Simulation summary

## triclinic Zn₃(PO₄)₂ (P1̄, #2)
PBEsol results
unit cell volume (Z = 2): 288.9 Å³
volume per atom: 11.11 Å³

## hexagonal Sc₂Cu₃AgAl₆ (P6̄m2, #187)
PET-OMAD-S (machine-learned potential) results
volume of the unit cell: 192.2 Å³
number of formula units Z: 1

## Hg3Zn2Te5 (Imm2)
r2SCAN results
unit cell volume: 650.2 Å³
number of atoms in the cell: 20

## cubic ZrGe (F4̄3m, #216)
PBEsol results
cell volume V: 222.1 Å³
number of atoms in the cell: 8

## tetragonal TiAg₅ (P4/mmm, #123)
PBEsol results
cell volume: 99.27 Å³
number of formula units Z: 1

## orthorhombic La₃Ni₄Sb₄ (Immm, #71)
r2SCAN results
unit cell volume: 492.4 Å³
number of formula units Z: 2

## tetragonal TiTaRu₂ (P4/mmm, #123)
PBE results
unit-cell volume (4 atoms): 61.05 Å³

## orthorhombic CuO (Cmce, #64)
MACE-MPA-0 (machine-learned potential) results
remark: doubtful: it relaxed to a cell whose proportions differ from the given one's by over 8%
unit cell volume: 179.4 Å³
number of atoms in the cell: 16

## tetragonal ScAu₃Al₂ (P4/mmm, #123)
PBEsol results
cell volume V (Z = 1): 101.2 Å³

## L12 Pt3Fe (Pm-3m)
EAM (force field) results
volume of the conventional unit cell (Z = 1): 55.68 Å³

## trigonal ScZr₃Al₈ (P3m1, #156)
r2SCAN results
unit-cell volume: 211.8 Å³
number of formula units Z: 1
volume per atom: 17.65 Å³

## tetragonal YTaGa₆ (I4mm, #107)
PET-MAD-S 1.6 (machine-learned potential) results
remark: doubtful: it relaxed to a cell whose proportions differ from the given one's by over 8%
volume of the conventional unit cell (Z = 2): 285.7 Å³
volume per atom: 17.86 Å³